First-principles data

[r²SCAN] Nb2Ni3Cu (P63/mmc): unscreened plasma frequency = 2.92 eV, rms band velocity at the Fermi level = 2.43 ×10⁵ m/s, resistivity–mean free path product (ρλ) = 15.4 ×10⁻¹⁶ Ω m², min. plasma freq. = 2.85 eV, max. plasma freq. = 2.95 eV, resistivity–mean free path product along the best axis = 14.8 ×10⁻¹⁶ Ω m²